vdW-DF run on Fe3N2 (I4/mmm), AFM, alternating (110) planes (remark: doubtful: it includes the strain energy of another functional's geometry) finished: relative energy vs. the run started from ferromagnetic order = 38.43 meV per Fe atom